With r²SCAN, we obtain for RbGeBi (P6<sub>3</sub>mc) a volume of the conventional unit cell (Z = 2) of 218.0 Å³ and a volume per atom of 36.34 Å³.